DFT results

At the r2SCAN level, SmCuCd (P-62m) shows an rms electron speed at EF of 0.43 ×10⁶ m/s, a ħω_ln of 9.7 meV, an α²F(ω)/ω-weighted RMS phonon energy of 11 meV, an Eliashberg function moment 2∫ω α²F(ω) dω of 64 meV², a phonon energy ħω where cumulative λ(ω) reaches λ/2 of 9.7 meV and a highest phonon energy ħω_max of 23 meV.